DFT results

Compound  Symmetry  System  Functional  Remark  Result
monoclinic Fe7Pt3Ni2  P2/m  point defect Vac_Ni (q = 0), 24 atoms per supercell  PBEsol+DMFT  -  largest lasting moment of a d shell in the paramagnet 2.405 μB; largest instantaneous moment of a d shell 2.695 μB
orthorhombic LaPdGa  Pnma  -  DFT (r2SCAN)  -  nearest neighbours (Pd–Ga) 2.67 Å; nearest neighbours (La–Pd) 2.92 Å
MnAlCr4S8  F-43m  at 300 K  DFT (r2SCAN)  -  median free path (heat carriers) 110 nm; median speed (heat carriers) 3.2 km/s; median lifetime (heat carriers) 30 ps
monoclinic CsNaZnS2  C2/c  -  r2SCAN+rVV10  -  nearest neighbours (Zn–S) 2.35 Å; nearest neighbours (Na–S) 2.71 Å; nearest neighbours (Cs–Na) 3.50 Å
(0 0 1) orthorhombic LaCoAl4 surface  Pmma  La-terminated, with 2 Al beneath  DFT (r2SCAN)  -  surface energy 1.18 J/m²
tetragonal Tl2MgSnS4  I-42m  -  r2SCAN+rVV10  -  distance to the next valence band 0.96 eV
monoclinic Sr2Ca3Zn4  P21/c  -  DFT (r2SCAN)  -  volume 30.2 Å³ per atom
(1 0 1) tetragonal BaRu2P2 surface  I4/mmm  terminated by half a plane of Ba, with Ru beneath  DFT (r2SCAN)  -  surface energy 1.54 J/m²
monoclinic Y4As2PSe  P2/m  -  DFT (r2SCAN)  -  states at the Fermi level 0.20 per eV per atom
pyrochlore lutetium dititanate  -  -  DFT (r2SCAN)  -  net magnetic moment 0.00 μB per atom
monoclinic CdZnS2  Cm  -  DFT (PBEsol)  -  mean electronic relative permittivity 6.286; long-wavelength refractive index (mean over directions) 2.507
orthorhombic Cu4AuGa  Pmmn  -  DFT (r2SCAN)  -  colour CIELAB (L*) 84; colour CIELAB (a*) 8; colour CIELAB (b*) 10; colour CIELAB (C*) 13
cubic HfCu4Ag  F-43m  point defect Vac_Cu (q = 0)  DFT (r2SCAN)  -  change of the net moment by a vacancy 0.00 μB
tetragonal Sr2EuSbBr3  P4/mmm  -  r2SCAN+rVV10  -  theoretical band gap 0.61 eV
orthorhombic BT2  Pnma  electron self-trapping  DFT (r2SCAN)  -  trapping energy 0.26 eV; level below conduction band 0.87 eV; distortion energy 0.61 eV; hopping barrier 0.05 eV
4H-germanium  -  point defect In_Ge, Wyckoff position 4f (1/3, 2/3, 0.16), most favorable growth conditions for the defect  r2SCAN with HSE06 band edges  -  formation energy with Fermi level at valence band top (charge 0) 0.67 eV; formation energy with Fermi level at valence band top (charge -1) 0.69 eV
monoclinic InSbSe  Cm  point defect As_Se, 2a (0.42, 0, 0.74), allowed μi giving the lowest defect ΔHf  r2SCAN+rVV10 with HSE06 band edges  -  formation energy with Fermi level at valence band top (charge +1) 0.92 eV; formation energy with Fermi level at valence band top (charge 0) 1.26 eV; formation energy with Fermi level at valence band top (charge -1) 1.40 eV
R-3m PtCoO2(0001) on Fm-3m CaF2(111)  -  -  r2SCAN+rVV10  -  shortest distance across 2.13 Å; interface dipole 1.60 eV
K2MnHgCl6  P-1  (110) surface, 10.8 Å film  DFT (PBEsol)  not the ground state  surface ionization energy 5.76 eV
HgZnS2  Pna21  -  r2SCAN+SOC  -  r2SCAN gap with the coupling 1.07 eV
NiSi2(001)/Si(001), O interstitial at the interface  -  1.69 x 10^14 cm^-2  DFT (r2SCAN)  a lone dopant may differ; an idealized interface; this method failed its lab check  electron barrier 0.25 eV; hole barrier 0.53 eV
monoclinic YTa3O9  P21/m  n-type conduction  HSE06+SOC  -  Seebeck coefficient at 600 K (doping 1e+18 per cm³) -674 μV/K; Seebeck coefficient at 600 K (doping 1e+19 per cm³) -476 μV/K; Seebeck coefficient at 600 K (doping 1e+20 per cm³) -284 μV/K; Seebeck coefficient at 600 K (doping 1e+21 per cm³) -116 μV/K
Na2PbF6  P-31m  -  r2SCAN+SOC  -  r2SCAN gap with the coupling 4.19 eV
2H-carborundum  P63mc  point defect Li_i, at the defect's most favorable μ limit  r2SCAN with HSE06 band edges  -  formation energy with Fermi level in mid gap 1.70 eV
Co28Al  I-43m  -  DFT (r2SCAN)  -  elastic constant (C11) 352 GPa; elastic constant (C12) 148 GPa; elastic constant (C44) 52.7 GPa
KPd2Se3  R-3m  -  r2SCAN+SOC  -  valence spin splitting 0.00 meV; valence spin splitting coefficient α 0.00 eV Å; conduction spin splitting 0.00 meV; conduction spin splitting coefficient α 0.00 eV Å
MgAu7Ga2Bi2  C2/m  -  DFT (r2SCAN)  -  states at the Fermi level 0.39 per eV per atom
monoclinic C4H4N2O3  P21/c  -  DFT (r2SCAN)  -  r2SCAN gap without the coupling 4.13 eV
tetragonal ZnZrRh  P4/nmm  -  hybrid DFT (HSE06)  -  volume 16.4 Å³ per atom
trigonal K2Mg2Ge2O7  P-31m  -  DFT (r2SCAN)  -  distance to the next valence band 0.00 eV
orthorhombic Sc6Zn5Ge  Cmmm  -  DFT (r2SCAN)  -  colour CIELAB (L*) 77; colour CIELAB (a*) 1; colour CIELAB (b*) 4; colour CIELAB (C*) 4
cubic AuPAs  P213  -  SOGGA  -  formation energy -0.01 eV per atom